Calculated properties

DFT (r2SCAN) predicts that BaSn2O3 (space group #15) has a number of electrons in occupied 2p states per O atom of 5.1 and a centroid of the occupied O 2p PDOS (E_VBM = 0) of -3.47 eV.
r2SCAN+rVV10 gives K2CdBr3Cl (space group #71) a number of electrons in occupied 3p states per Cl atom of 5.7 and a centroid of the occupied Cl 3p PDOS (E_VBM = 0) of -1.83 eV.